r²SCAN run on SrB2S4 in P21/c finished: isochoric molar heat capacity at 50 K = 28.0 J/(mol K), isochoric molar heat capacity at 100 K = 63.0 J/(mol K), isochoric molar heat capacity at 200 K = 109.2 J/(mol K), isochoric molar heat capacity at 298 K = 134.4 J/(mol K), isochoric molar heat capacity at 600 K = 161.7 J/(mol K), isochoric molar heat capacity at 1000 K = 169.4 J/(mol K)